We ran r2SCAN+rVV10 on glassy Sb-S-As (32 at.% S and 8 at.% As, balance Sb) (remark: a learned potential made the glass; this method failed its lab check; its conductivities tend to be low) and found that its harmonic Allen-Feldman heat conductivity at room temperature is 0.169 W/mK and its thermal diffusivity (300 K) is 0.125 mm²/s.
When amorphous Si24Ag20S56 is calculated with r2SCAN+rVV10 (remark: a learned potential made the glass; this method failed its lab check; its conductivities tend to be low), the harmonic Allen-Feldman heat conductivity at room temperature is 0.268 W/mK and the thermal diffusivity (300 K) is 0.167 mm²/s.
When glassy Se-Ge-Te-P (20 at.% Ge, 18 at.% Te and 10 at.% P, balance Se) is calculated with r2SCAN+rVV10 (remark: a learned potential made the glass; this method failed its lab check; its conductivities tend to be low), the harmonic Allen-Feldman heat conductivity at room temperature is 0.130 W/mK and the thermal diffusivity (300 K) is 0.104 mm²/s.
When glassy SiAlON (22 at.% Si, 19.5 at.% Al, 29.3 at.% O and 29.3 at.% N) is calculated with r2SCAN+rVV10 (remark: a learned potential made the glass; this method failed its lab check; its conductivities tend to be low), the harmonic Allen-Feldman heat conductivity at room temperature is 1.29 W/mK and the thermal diffusivity (300 K) is 0.592 mm²/s.
When glassy Hf-Ti-O (cation ratio Hf:Ti = 65:35) is calculated with r2SCAN+rVV10 (remark: a learned potential made the glass; this method failed its lab check; its conductivities tend to be low), the harmonic Allen-Feldman heat conductivity at room temperature is 0.898 W/mK and the thermal diffusivity (300 K) is 0.342 mm²/s.
We ran r2SCAN+rVV10 on glassy SiAlSrON (19.3 at.% Si, 13.5 at.% Al, 5.8 at.% Sr, 54.6 at.% O and 6.7 at.% N) (remark: a learned potential made the glass; this method failed its lab check; its conductivities tend to be low) and found that its harmonic Allen-Feldman heat conductivity at room temperature is 0.857 W/mK and its thermal diffusivity (300 K) is 0.442 mm²/s.
We ran r2SCAN+rVV10 on glassy Se-Sb (6 at.% Sb, balance Se) (remark: a learned potential made the glass; this method failed its lab check; its conductivities tend to be low) and found that its harmonic Allen-Feldman heat conductivity at room temperature is 0.135 W/mK and its thermal diffusivity (300 K) is 0.105 mm²/s.
When glassy Si:H (26 at.% H, 1.986 g/cm3) is calculated with r2SCAN+rVV10 (remark: a learned potential made the glass; this method failed its lab check; its conductivities tend to be low), the harmonic Allen-Feldman heat conductivity at room temperature is 0.541 W/mK and the thermal diffusivity (300 K) is 0.332 mm²/s.
We ran r2SCAN+rVV10 on glassy Se-As-Te (25 at.% As and 21 at.% Te, balance Se) (remark: a learned potential made the glass; this method failed its lab check; its conductivities tend to be low) and found that its harmonic Allen-Feldman heat conductivity at room temperature is 0.145 W/mK and its thermal diffusivity (300 K) is 0.112 mm²/s.